DFT results

Calculations on corundum-type Mn2O3 [R-3c] with DFT (PBE) yield a unit cell volume (hexagonal axes) of 302.8 Å³ and a number of atoms in the cell of 30.

Calculations on trigonal Zn2CaN2 [P-3m1] with DFT (r2SCAN) yield a unit cell volume (5 atoms) of 61.25 Å³ and a volume per atom of 12.25 Å³.